Simulation summary

* triclinic LiHC2O2 in P-1, electrons: r²SCAN+SOC thermoelectric power at 900 K and a carrier density of 1e+18 cm⁻³ -815 μV/K, thermoelectric power at 900 K and a carrier density of 1e+19 cm⁻³ -616 μV/K, thermoelectric power at 900 K and a carrier density of 1e+20 cm⁻³ -418 μV/K, thermoelectric power at 900 K and a carrier density of 1e+21 cm⁻³ -218 μV/K
* CaNbO4 in P-1, holes: HSE06+SOC (remark: The holes are so heavy that they may hop rather than move in bands, which the calculation assumes) thermoelectric power at 900 K and a carrier density of 1e+18 cm⁻³ 800 μV/K, thermoelectric power at 900 K and a carrier density of 1e+19 cm⁻³ 602 μV/K, thermoelectric power at 900 K and a carrier density of 1e+20 cm⁻³ 403 μV/K, thermoelectric power at 900 K and a carrier density of 1e+21 cm⁻³ 198 μV/K